DFT results

When Ru₃W (P6̄m2, no. 187) is calculated with r2SCAN (remark: without LO-TO splitting), the highest phonon wavenumber at q = 0 (without LO–TO splitting) is 213 cm-1.
When MgZn2SeTe2 (Immm) is calculated with SevenNet-0 (machine-learned potential) (remark: without LO-TO splitting), the highest phonon wavenumber at q = 0 (without LO–TO splitting) is 205 cm-1.